Computed values

r2SCAN gives Mg5Ga5Al2 (C2/m) an interband ε2 at 3 eV of 11 and an interband ε2 at 5 eV of 2.3. r2SCAN predicts that ScCoRuIn (F-43m) has an interband ε2 at 0.5 eV of 49, an interband ε2 at 0.75 eV of 38, an interband ε2 at 1 eV of 42, an interband ε2 at 1.25 eV of 53, an interband ε2 at 1.5 eV of 29 and an interband ε2 at 2 eV of 16. r2SCAN gives Ba3Pt3Zn8 (Immm) an interband ε2 at 0.5 eV of 68, an interband ε2 at 0.75 eV of 46, an interband ε2 at 1 eV of 27, an interband ε2 at 1.25 eV of 20, an interband ε2 at 1.5 eV of 16 and an interband ε2 at 2 eV of 13. r2SCAN predicts that ScMgCu4In2 (P4/mmm) has an interband ε2 at 0.5 eV of 68, an interband ε2 at 0.75 eV of 39, an interband ε2 at 1 eV of 35, an interband ε2 at 1.25 eV of 30, an interband ε2 at 1.5 eV of 32 and an interband ε2 at 2 eV of 23.